Calculated properties

BaGeB2S6 (P1, triclinic), electron transport | HSE06 + SOC | thermoelectric power at 600 K and a carrier density of 1e+18 cm⁻³: -690 uV/K | thermoelectric power at 600 K and a carrier density of 1e+19 cm⁻³: -492 uV/K | thermoelectric power at 600 K and a carrier density of 1e+20 cm⁻³: -296 uV/K | thermoelectric power at 600 K and a carrier density of 1e+21 cm⁻³: -120 uV/K
karrooite (MgTi2O5) (Cmcm), electrons | HSE06 + SOC | thermoelectric power at 600 K and a carrier density of 1e+18 cm⁻³: -730 uV/K | thermoelectric power at 600 K and a carrier density of 1e+19 cm⁻³: -532 uV/K | thermoelectric power at 600 K and a carrier density of 1e+20 cm⁻³: -334 uV/K | thermoelectric power at 600 K and a carrier density of 1e+21 cm⁻³: -141 uV/K
GeB3 (Imma, orthorhombic), electron transport | HSE06 + SOC | thermoelectric power at 600 K and a carrier density of 1e+18 cm⁻³: -618 uV/K | thermoelectric power at 600 K and a carrier density of 1e+19 cm⁻³: -420 uV/K | thermoelectric power at 600 K and a carrier density of 1e+20 cm⁻³: -226 uV/K | thermoelectric power at 600 K and a carrier density of 1e+21 cm⁻³: -58 uV/K
GaInS2 (I4/mcm, tetragonal), electron transport | HSE06 + SOC | thermoelectric power at 600 K and a carrier density of 1e+18 cm⁻³: -25 uV/K | thermoelectric power at 600 K and a carrier density of 1e+19 cm⁻³: -63 uV/K | thermoelectric power at 600 K and a carrier density of 1e+20 cm⁻³: -61 uV/K